DFT results

Within UppASD on a fit to orders in HSE06, FeO (C2/c) is found to have a T_N used for spin dynamics of 414 K, a highest magnon frequency at room temperature of 10.5 THz and a highest-energy magnon linewidth at room temperature of 1.1 THz.